Calculations on Mg2GaO2(BO3) in Pbam with r2SCAN meta-GGA yield a mean on site force constant (Mg) of 193 N/m, a mean on site force constant (Ga) of 279 N/m, a mean on site force constant (B) of 624 N/m and a mean on site force constant (O) of 298 N/m.
Calculations on Na2ZnBr4 in No. 62 with r2SCAN+rVV10 yield a mean on site force constant (Na) of 32 N/m, a mean on site force constant (Zn) of 110 N/m and a mean on site force constant (Br) of 60 N/m.
Calculations on CaAg2 in No. 74 with r2SCAN meta-GGA yield a mean on site force constant (Ca) of 48 N/m and a mean on site force constant (Ag) of 68 N/m.
With r2SCAN+rVV10, we obtain for CsHo2Ag3Te5 in No. 63 a mean on site force constant (Cs) of 31 N/m, a mean on site force constant (Ag) of 46 N/m, a mean on site force constant (Ho) of 83 N/m and a mean on site force constant (Te) of 92 N/m.
Calculations on Sr3W2O9 in No. 15 with r2SCAN meta-GGA yield a mean on site force constant (Sr) of 99 N/m, a mean on site force constant (W) of 731 N/m and a mean on site force constant (O) of 228 N/m.
With r2SCAN meta-GGA, we obtain for Ca2GeO4 in No. 14 a mean on site force constant (Ca) of 126 N/m, a mean on site force constant (Ge) of 603 N/m and a mean on site force constant (O) of 217 N/m.
With r2SCAN meta-GGA, we obtain for X1-Lu2SiO5 a mean on site force constant (Lu) of 255 N/m, a mean on site force constant (Si) of 718 N/m and a mean on site force constant (O) of 270 N/m.
With r2SCAN+U, we obtain for Sr3MnTi2O9 in No. 164 a mean on site force constant (Sr) of 107 N/m, a mean on site force constant (Mn) of 429 N/m, a mean on site force constant (Ti) of 325 N/m and a mean on site force constant (O) of 185 N/m.